bcc iron was studied in DFT (r2SCAN), where its formation energy equals 0.0 eV/atom. Within DFT (r2SCAN), Ba2CuZn3Ga4 (P-4m2) is found to have a unscreened plasma energy of free electrons of 4.83 eV, a least unscreened plasma energy over polarisations of 3.93 eV, a lowest plasmon of 11.10 eV, a plasmonic quality −ε1/ε2 at 633 nm of 0.46, a sunlight absorbed by an opaque piece of 38 % and a daylight through a 10 nm film of 30 %.